Calculated properties

| Crystal | Space group | System | Functional | Remark | Result |
|---|---|---|---|---|---|
| Co3 Ni1 Sn3 Ti1 Zr2 | P3m1, #156 | - | PBEsol | - | shear modulus 71 GPa; Young's modulus 184 GPa |
| BiNiIrO6 | P42nm | - | r2SCAN+U | - | quadrupole coupling size (Ni) 3.93 MHz; highest NQR line (Ni) 1.98 MHz |
| Au3 Bi1 Mg4 | R-3m, #166 | - | r²SCAN | - | field gradient Vzz (Bi) 36.4 ×10²¹ V/m²; field gradient's asymmetry (Bi) 0.00; quadrupole coupling size (Bi) 371 MHz; highest NQR line (Bi) 61.9 MHz |
| Li2 Np1 S4 Y1 | P2/m, #10 | - | r2SCAN shifted to the HSE06 gap | - | refractive index at 589 nm (at 10° from a) 2.48; refractive index at 589 nm (at 10° from c) 2.74; refractive index at 589 nm (along b) 3.04 |
| H8 Li3 Re1 | Cm, #8 | - | r²SCAN | - | mean electron effective mass 1.00 m_e |
| As1 Ga3 In1 P3 | Cm, #8 | - | LDA | - | theoretical smallest direct gap 0.994 eV |
| Pt1 Sn1 | Pnma, #62 | - | r²SCAN | - | electrons per atom (filled shells, Pt 5d) 9.1; band centre from the Fermi level (filled shells, Pt 5d) -3.92 eV; electrons per atom (filled shells, Sn 5s) 1.5; band centre from the Fermi level (filled shells, Sn 5s) -8.08 eV; electrons per atom (filled shells, Sn 5p) 2.6; band centre from the Fermi level (filled shells, Sn 5p) -4.26 eV |
| Cu2 In1 Sm2 | P4/mbm, #127 | - | r²SCAN | - | nearest neighbours (Cu–Cu) 2.55 Å; nearest neighbours (Sm–Cu) 2.92 Å; nearest neighbours (Cu–In) 3.04 Å |
| Sc4Ag2CuAl | R-3m | - | r²SCAN | - | bulk modulus 88 GPa |
| zirconium tungstate | Pmn2_1, #31 | - | r²SCAN | - | field gradient Vzz (Zr) 1.22 ×10²¹ V/m²; field gradient's asymmetry (Zr) 0.11; quadrupole coupling size (Zr) 5.21 MHz; highest NQR line (Zr) 1.56 MHz |
| LaScZn3 | Cmcm | - | r²SCAN | - | states at the Fermi level per eV per atom of its element (La 5d) 1.19; states at the Fermi level per eV per atom of its element (La 4f) 0.14; states at the Fermi level per eV per atom of its element (Sc 3d) 1.09; states at the Fermi level per eV per atom of its element (Zn 3d) 0.012 |
| K3 Sr2 Te6 U1 | C2/m, #12 | - | r2SCAN+rVV10 | - | distance to the next valence band of its spin 0.00 eV |
| Ba3 O13 V4 | C2/c, #15 | CB electrons | r2SCAN+SOC | The electrons are so heavy that they may hop rather than move in bands, which the calculation assumes | Seebeck coefficient at 600 K (doping 1e+18 per cm³) -755 μV/K; Seebeck coefficient at 600 K (doping 1e+19 per cm³) -557 μV/K; Seebeck coefficient at 600 K (doping 1e+20 per cm³) -357 μV/K; Seebeck coefficient at 600 K (doping 1e+21 per cm³) -148 μV/K |
| FeNi6Au | P4/mmm | - | r²SCAN | - | log moment slope with log volume 0.78; hydrostatic bulk modulus 201 GPa |
| R-3m RbLaS2(0001) on R-3c Al2O3(0001), fit 2 | - | - | r2SCAN+rVV10 with HSE06 band edges | - | valence offset (film less substrate) 2.39 eV; conduction offset (film less substrate) -2.38 eV |
| Ga2 La1 Sc1 | P4/mmm, #123 | neutral Va_Sc center, 32-atom host supercell, chemical potentials taken from the elemental phases | r2SCAN+SOC | doubtful: it includes the strain energy of another functional's geometry | formation energy 2.00 eV |